Simulation summary

olivine-type Ca2GeS4(100) surface, top layer Ca, then 2 S
functional: r2SCAN+rVV10
energy of occupied surface states above the valence band maximum: 0.80 eV
directionally averaged tensile surface stress: -1.4 N/m

cubic aluminum arsenide(110) surface
functional: band alignment (HSE06, as a correction to r2SCAN+rVV10)
height of the HSE06 conduction band edge above the water reduction level at pH 7: 0.32 eV
OER driving force of photogenerated holes at pH 7 from HSE06: 0.53 eV
minimum HSE06 band-edge margin of the lowest-energy surface for straddling the water redox potentials at neutral pH: 0.32 eV

Re2CaGe2 (I4/mmm, no. 139)
functional: DFT (r2SCAN)
volume per atom: 18 Å^3/atom

PtYP (P63/mmc, no. 194)
functional: DFT (r2SCAN)
interband ε2 at 3 eV: 7.0
interband ε2 at 5 eV: 8.1

MgGe2O5 (P-1, no. 2), vacancy-mediated Mg self-diffusion, ion charge: 2, path: the easiest that leads in all three directions
functional: r2SCAN on a learned potential's paths
activation energy for migration in all three dimensions: 3.40 eV

VLaKS4 (P-1, no. 2)
functional: r2SCAN+rVV10
net magnetization: 0.1 μ_B/atom

Hf3ZnN2 (P63/mmc, no. 194)
functional: DFT (r2SCAN)
interband ε2 at 0.5 eV: 73
interband ε2 at 0.75 eV: 60
interband ε2 at 1 eV: 23
interband ε2 at 1.25 eV: 23
interband ε2 at 1.5 eV: 29
interband ε2 at 2 eV: 15

Tl2ZnI4 (P21)
functional: r2SCAN+rVV10 and r2SCAN
most intense Raman peak: 127 cm^-1
percentage contribution of the strongest mode to the total integrated Raman intensity: 36
Raman efficiency dS/dΩ of the most intense line: 610 ×10⁻⁹ per cm per sr
sum of the scattering efficiencies of all Raman lines: 1700 ×10⁻⁹ per cm per sr
isotropic average of the electronic dielectric tensor: 4.96